Computed values

crystal  theory  remark  result
rhombohedral YOF (01-12)/tetragonal PbTiO3 (100)  r2SCAN+rVV10  -  W_sep 1.36 J/m2; minimum distance across the interface d_min 1.83 Å; interfacial dipole energy -0.250 eV
R-3 Pd20Te7(01-12) on R-3m NaInS2(10-14)  r2SCAN+rVV10  this method failed a lab check: work of separation  W_sep 0.94 J/m2
Fm-3m KF(100) on Pna21 CdP2(100), fit 2  r2SCAN+rVV10  -  W_sep 0.287 J/m2; minimum distance across the interface d_min 2.35 Å; interfacial dipole energy -1.83 eV
hexagonal MnTe (10-12)/rhombohedral AlF3 (0001)  r2SCAN+rVV10  -  W_sep 0.54 J/m2; minimum distance across the interface d_min 2.09 Å; interfacial dipole energy -2.04 eV
W (110)/rock salt-type CaO (110)  r2SCAN+rVV10  this method failed a lab check: a work of adhesion's change between two substrates  W_sep 1.62 J/m2; work of adhesion W_ad (at most 2γ_metal) 1.62 J/m2; equilibrium contact angle 126 degrees
orthorhombic LaInO3 (110)/orthorhombic Ta3N5 (110)  r2SCAN+rVV10  -  W_sep 1.97 J/m2; minimum distance across the interface d_min 1.96 Å; interfacial dipole energy -0.762 eV
pyrite-type RuSe2 (100)/orthorhombic BaTiO3 (100)  r2SCAN+rVV10  -  W_sep 0.79 J/m2; minimum distance across the interface d_min 2.72 Å; interfacial dipole energy -0.73 eV
orthorhombic YSi (001)/tetragonal Sr2ZnN2 (001), lattice match 2  r2SCAN+rVV10  this method failed a lab check: work of separation  W_sep 0.950 J/m2